| crystal | space group | functional | result |
|---|---|---|---|
| AgCu7 | C2/m | r2SCAN | shear modulus of elasticity 44.9 GPa; E-modulus 123 GPa; Poisson's ratio 0.37; crystallographic density Dx 9.39 g cm⁻³; bulk modulus −V(∂P/∂V) 151 GPa; universal anisotropy factor AU 2.8 |
| Al3Pt4ScSr2 | P-4m2 | r2SCAN | shear modulus of elasticity 26.5 GPa; E-modulus 72.8 GPa; Poisson's ratio 0.37; crystallographic density Dx 8.75 g cm⁻³; bulk modulus −V(∂P/∂V) 96.4 GPa; universal anisotropy factor AU 0.62 |
| ZnIr2La2 | Immm | r2SCAN | shear modulus of elasticity 23.9 GPa; E-modulus 66.9 GPa; Poisson's ratio 0.40; crystallographic density Dx 11 g cm⁻³; bulk modulus −V(∂P/∂V) 107 GPa; universal anisotropy factor AU 1.2 |
| Sn2Al3LaO8 | Pn-3m | r2SCAN | shear modulus of elasticity 44 GPa; E-modulus 115 GPa |
| Li2SrNb2O7 | Cmcm | r2SCAN | shear modulus of elasticity 77.3 GPa; E-modulus 191 GPa; Poisson's ratio 0.24; crystallographic density Dx 4.71 g cm⁻³; bulk modulus −V(∂P/∂V) 110 GPa; universal anisotropy factor AU 0.75 |
| In3Rh | P42/mnm | r²SCAN+rVV10 | shear modulus of elasticity 52 GPa; E-modulus 131 GPa |
| Sr5Ge2N6 | P212121 | r2SCAN | shear modulus of elasticity 38 GPa; E-modulus 97 GPa |
| Ba3AgAu2 | Cmmm | r2SCAN | shear modulus of elasticity 13.7 GPa; E-modulus 36.0 GPa; Poisson's ratio 0.32; crystallographic density Dx 7.84 g cm⁻³; bulk modulus −V(∂P/∂V) 32.9 GPa; universal anisotropy factor AU 0.05 |